Simulation summary

Compound & Space group & System & Functional & Remark & Result \\
\hline
BaCu3 & Pmmn & - & r2SCAN meta-GGA & - & zz component of the Ba electric-field-gradient tensor in its principal axis system -13.1 ×10²¹ V/m²; barium electric field gradient (EFG) asymmetry parameter 0.25; magnitude of e²qQ/h at the Ba site 74.5 MHz; maximum barium nuclear quadrupole resonance (NQR) frequency 37.7 MHz \\
Sn3ZnSr3 & C2/m, no. 12 & - & r2SCAN meta-GGA & - & number of electrons in occupied 3d states per Zn atom 10; mean energy of the filled zinc 3d states measured from the Fermi level -7.77 eV; number of electrons in occupied 5s states per Sn atom 1.6; mean energy of the filled tin 5s states measured from the Fermi level -7.56 eV; number of electrons in occupied 5p states per Sn atom 3.7; mean energy of the filled tin 5p states measured from the Fermi level -2.26 eV \\
C12H18 & P-1 & - & r2SCAN+rVV10 and r2SCAN & - & αh 0.312; polaron binding energy Ep (holes) 16 meV; effective LO phonon energy ħω_LO 49 meV \\
Ga2Rh2La & I4/mmm, no. 139 & - & r2SCAN meta-GGA & - & optical dielectric constant (real part, 633 nm) -1.0; imaginary part of the dielectric constant at a wavelength of 633 nm 21 \\
GaInAg4 & Cmcm, no. 63 & - & r2SCAN meta-GGA & - & number of electrons in occupied 4d states per Ag atom 9.8; mean energy of the filled silver 4d states measured from the Fermi level -5.19 eV; number of electrons in occupied 5s states per In atom 1.3; mean energy of the filled indium 5s states measured from the Fermi level -6.01 eV; number of electrons in occupied 5p states per In atom 2.6; mean energy of the filled indium 5p states measured from the Fermi level -3.31 eV \\
La2MgTiO6 & P21/c & Al on Mg's site & r2SCAN with HSE06 band edges & further charges may be stable & (+/0) thermodynamic transition level above the valence band edge 4.39 eV; (+/0) thermodynamic transition level below the conduction band edge 0.55 eV \\
Cs2PdH2 & Pnnm & - & r2SCAN+rVV10 & - & magnitude of e²qQ/h at the H site 0.059 MHz; maximum hydrogen nuclear quadrupole resonance (NQR) frequency 0.044 MHz \\
ScInK2S4 & P-3m1, no. 164 & - & GGA-PBEsol & - & heat of formation -1.38 eV atom⁻¹ \\